Calculated properties

6H-CsFeF3 | r²SCAN | largest spin moment on one atom 3.710 μB
KBiTe2 (space group R-3m) | GGA-PBE | density 5.49 g/cm³ | energy above competing phases -54 meV/atom | cohesive energy 2.68 eV/atom
CaFeOS (space group P6_3mc) | HSE | computed least direct gap 3.00 eV
Zr3Nb6Ga (space group P4/mmm) | GGA-PBE | net magnetic moment 0.00 μB per atom